PBEsol run on UMg15Hf15VB64 in P6/mmm finished: unit-cell volume = 935.0 Å³, number of atoms in the cell = 96
MACE-MPA-0 (machine-learned potential) run on ordered Hf1.5Zr0.5InC in P3m1, No. 156 finished: unit-cell volume (8 atoms) = 143.1 Å³
r2SCAN+D4 run on calcium indium oxide (Ca2In2O5) in I-42m, No. 121 finished: unit-cell volume = 262.0 Å³, number of atoms in the cell = 18
PBEsol run on NdGaO3 in Pnma finished: unit-cell volume = 230.4 Å³, number of atoms in the cell = 20
PET-OMat-S (machine-learned potential) run on MnPd4Zn3 intermetallic in Pmmm, No. 47 finished: unit-cell volume = 117.1 Å³, number of formula units Z = 1
r2SCAN+rVV10 run on C14H18Br2N2 in P1, No. 1 finished: unit-cell volume (36 atoms) = 362.9 Å³
MACE-MPA-0 (machine-learned potential) run on Ba2SnO4 in Fddd finished: unit-cell volume (56 atoms) = 1177 Å³, volume per atom = 21.02 Å³
rev-vdW-DF2 run on titanium germanide (Ti5Ge3) in P63/mcm, No. 193 finished: unit-cell volume (Z = 2) = 254.9 Å³